tetragonal InZnAgMn (space group No. 99) by HSE06 => conventional cell volume 71.91 Å³, number of formula units Z 1
L12 ScGa3 (space group Pm-3m) by LDA => unit cell volume 64.12 Å³, number of formula units Z 1, volume per atom 16.03 Å³
AuGaS2 (space group Cc) by PBEsol => unit cell volume (16 atoms) 334.6 Å³
monoclinic In$_5$TlS$_8$ (space group No. 12) by r²SCAN+rVV10 => unit cell volume (28 atoms) 654.6 Å³